Computed values

With MACE-MPA-0 (machine-learned potential), we obtain for cubic PdAgZnAl in P-43m, cubic a volume of the unit cell of 245.1 Å³, a number of formula units Z of 4 and a volume per atom of 15.32 Å³.

Calculations on cubic Tl2CdMoF6 in Fm-3m, cubic with r2SCAN+U yield a volume of the unit cell (40 atoms) of 692.8 Å³.

Calculations on monoclinic Nb8B3C in C2/m, monoclinic with r²SCAN yield a volume of the unit cell of 352.6 Å³ and a number of formula units Z of 2.

With r²SCAN, we obtain for orthorhombic strontium selenogallate in Cccm, orthorhombic a volume of the unit cell (28 atoms) of 762.7 Å³ and a volume per atom of 27.24 Å³.

With r2SCAN+rVV10, we obtain for rhombohedral La2PtAl in R3m, rhombohedral a volume of the unit cell (hexagonal axes) of 294.5 Å³ and a number of formula units Z of 3.

Calculations on tetragonal Fe20Be20AlSi19 in P4, tetragonal with r²SCAN yield a volume of the unit cell of 574.8 Å³, a number of formula units Z of 1 and a volume per atom of 9.580 Å³.

With r²SCAN, we obtain for monoclinic Ca2PtRhO6 in C2/m, monoclinic a volume of the unit cell (Z = 2) of 225.0 Å³ and a volume per atom of 11.25 Å³.

With PET-OMAD-S (machine-learned potential), we obtain for cubic Hf3TiO8 in P-43m, cubic a volume of the unit cell of 126.4 Å³ and a number of formula units Z of 1.